Calculated properties

orthorhombic Ru6Al5Sn (Cmmm, no. 65) was studied in PET-MAD-S 1.6 (machine-learned potential), where its volume of the unit cell equals 331.1 Å³, its number of atoms in the cell equals 24 and its volume per atom equals 13.79 Å³.
Within r2SCAN+U+rVV10, K2MnF5 (C2/m) is found to have a volume of the unit cell of 563.5 Å³, a number of atoms in the cell of 32 and a volume per atom of 17.61 Å³.
orthorhombic Lu2Te3 (Fddd, no. 70) was studied in HSEsol, where its volume of the unit cell equals 2576 Å³ and its number of atoms in the cell equals 80.
Within r2SCAN+rVV10, hexagonal AgVS2 (P6_3/mmc, no. 194) is found to have a volume of the unit cell (8 atoms) of 137.3 Å³.
Within r2SCAN+U, tetragonal MnCrAsO6 (P-42_1m, no. 113) is found to have a volume of the unit cell (Z = 2) of 169.7 Å³.
hexagonal ZrGa2 (P6/mmm, no. 191) was studied in DFT-PBEsol, where its volume of the unit cell equals 51.84 Å³ and its number of formula units Z equals 1.
Within r2SCAN+rVV10, SrHgAl2Br8 (R-3) is found to have a volume of the unit cell (hexagonal axes) of 1188 Å³, a number of atoms in the cell of 36 and a volume per atom of 32.99 Å³.
Within DFT-PBEsol, Al2Ni (Pnma) is found to have a volume of the unit cell of 158.2 Å³ and a number of formula units Z of 4.
Within SevenNet-l3i5 (machine-learned potential), tetragonal Zr3Fe2Rh (P4/mmm, no. 123) is found to have a volume of the unit cell (Z = 1) of 99.87 Å³.
Within DFT-r2SCAN, antifluorite Rb2O (Fm-3m, no. 225) is found to have a volume of the unit cell (Z = 4) of 307.1 Å³ and a volume per atom of 25.59 Å³.
Within HSEsol, Pt2Ni3 (I4/mmm) (remark: doubtful) is found to have a volume of the unit cell (Z = 2) of 126.0 Å³.
Within DFT-PBEsol, hexagonal Ti3Se4 (P6_3/m, no. 176) is found to have a volume of the unit cell of 290.9 Å³ and a number of atoms in the cell of 14.
Within DFT-r2SCAN, tetragonal BaCu2As2 (I4/mmm, no. 139) is found to have a volume of the unit cell (Z = 2) of 208.1 Å³.
Within DFT-PBEsol, magnesite (MgCO3) (R-3c, no. 167) is found to have a volume of the unit cell (hexagonal axes, 30 atoms) of 278.5 Å³.
Co4Ni2Al5In (I4/mmm) was studied in DFT-PBEsol, where its volume of the unit cell equals 288.1 Å³, its number of formula units Z equals 2 and its volume per atom equals 12.00 Å³.
Within DFT-PBEsol, MgSb2 (P21/m) is found to have a volume of the unit cell of 155.7 Å³ and a number of formula units Z of 2.
cubic ordered Cd0.75Zn0.25Se (P-43m, no. 215) was studied in Stillinger-Weber (force field), where its volume of the unit cell equals 211.2 Å³, its number of atoms in the cell equals 8 and its volume per atom equals 26.40 Å³.
Within DFT-r2SCAN, fcc Ca (Fm-3m) is found to have a volume of the unit cell (4 atoms) of 173.5 Å³ and a volume per atom of 43.38 Å³.
orthorhombic CuAlS2 (Pmn2_1, no. 31) was studied in CHGNet 0.3.0+D3(BJ) (machine-learned potential), where its volume of the unit cell equals 143.9 Å³, its number of formula units Z equals 2 and its volume per atom equals 17.98 Å³.
Within DFT-r2SCAN, tetragonal ordered Nb0.5Ta0.5Si (P4/mmm, no. 123) is found to have a volume of the unit cell (4 atoms) of 67.63 Å³.
α-Sn (Fd-3m, no. 227) was studied in DFT-PBEsol, where its volume of the unit cell (8 atoms) equals 278.5 Å³.
Within PET-OMat-S (machine-learned potential), SnSi2CGe2 (Imm2) is found to have a volume of the unit cell of 234.5 Å³ and a number of atoms in the cell of 12.
Within r2SCAN+rVV10, trigonal Pb2GeBr6 (P-31m, no. 162) is found to have a volume of the unit cell of 300.0 Å³ and a number of atoms in the cell of 9.
Within DFT-PBEsol, SnSiO4 (I41md) is found to have a volume of the unit cell of 240.9 Å³ and a number of atoms in the cell of 24.